r²SCAN+rVV10 predicts that Fr5Pt3N3 (space group P-62m) has a permittivity at 633 nm (ε1) of 1.2 and a permittivity at 633 nm (ε2) of 1.9. r²SCAN predicts that AuIrMg₅ (space group P4/mmm, tetragonal) has a permittivity at 633 nm (ε1) of -12 and a permittivity at 633 nm (ε2) of 14. r²SCAN predicts that C₂GaSbTi₄ (space group P6̄m2, hexagonal) has a permittivity at 633 nm (ε1) of -3.1 and a permittivity at 633 nm (ε2) of 18. r²SCAN+rVV10 gives Ba₂CaLaSe₄ (space group P2/m, monoclinic) a permittivity at 633 nm (ε1) of 3.0 and a permittivity at 633 nm (ε2) of 0.59. r²SCAN gives In₂MgSrZn₂ (space group P3̄m1, trigonal) a permittivity at 633 nm (ε1) of -6.7 and a permittivity at 633 nm (ε2) of 31. r²SCAN gives Nb₆O₁₃ (space group C2/m, monoclinic) a permittivity at 633 nm (ε1) of 1.6 and a permittivity at 633 nm (ε2) of 4.2. r²SCAN+rVV10 gives Bi₂Ce₄Fe (space group I4/mmm, tetragonal) a permittivity at 633 nm (ε1) of 12 and a permittivity at 633 nm (ε2) of 15. r²SCAN gives Ge₂SnY₂ (space group Cmmm, orthorhombic) a permittivity at 633 nm (ε1) of -0.27 and a permittivity at 633 nm (ε2) of 21. r²SCAN predicts that AgScZn₄ (space group F4̄3m, cubic) has a permittivity at 633 nm (ε1) of -17 and a permittivity at 633 nm (ε2) of 20. r²SCAN predicts that Cu₅PtZn₆ (space group Cmmm, orthorhombic) has a permittivity at 633 nm (ε1) of -15 and a permittivity at 633 nm (ε2) of 3.6. r²SCAN predicts that IrLa₂Si (space group Amm2, orthorhombic) has a permittivity at 633 nm (ε1) of 3.7 and a permittivity at 633 nm (ε2) of 17. r²SCAN predicts that Cu₃La₂Pt (space group Pmm2, orthorhombic) has a permittivity at 633 nm (ε1) of -3.4 and a permittivity at 633 nm (ε2) of 8.9. r²SCAN gives La2Pt3Ge (space group Pmm2) a permittivity at 633 nm (ε1) of -0.94 and a permittivity at 633 nm (ε2) of 15. r²SCAN+rVV10 predicts that AuLa₄SeTe₂ (space group P2/m, monoclinic) has a permittivity at 633 nm (ε1) of -0.32 and a permittivity at 633 nm (ε2) of 4.9. r²SCAN predicts that BaSrPd4Ge2 (space group P-6m2) has a permittivity at 633 nm (ε1) of -3.3 and a permittivity at 633 nm (ε2) of 8.4. r²SCAN predicts that NbSb₂Si₂Ta (space group P4mm, tetragonal) has a permittivity at 633 nm (ε1) of 19 and a permittivity at 633 nm (ε2) of 16.